DFT results

r2SCAN+rVV10 predicts that thallium(I) molybdate (C2) has a dimensionless Fröhlich parameter α (holes) of 4.67, a large hole polaron binding energy of 124.5 meV, a hole large-polaron effective mass of 4.109 m0, a static dielectric constant ε_0 in the Fröhlich polaron model of 17.6 and an average LO phonon energy of 25 meV.